[r2SCAN] Ga2Ni3Mg in P6/mmm, #191: energy above hull = 47 meV/atom, cohesive energy = 3.88 eV/atom, states at Fermi level = 0.30 per eV per atom, unenhanced Sommerfeld coefficient = 4.26 mJ/(mol K²), density = 6.57 g/cm³
[r2SCAN+rVV10] dysprosium chloride (DyCl3) in Cmcm, #63: vibrational entropy (50 K) = 14.8 J/(mol K), vibrational entropy (100 K) = 45.2 J/(mol K), vibrational entropy (200 K) = 97.6 J/(mol K), vibrational entropy (298 K) = 133.6 J/(mol K), vibrational entropy (600 K) = 200.8 J/(mol K), vibrational entropy (1000 K) = 251.2 J/(mol K) [lab value: DyCl3 (monoclinic, AlCl3 type, C2/m): standard entropy = 175.4 J/(mol K) (298 K)]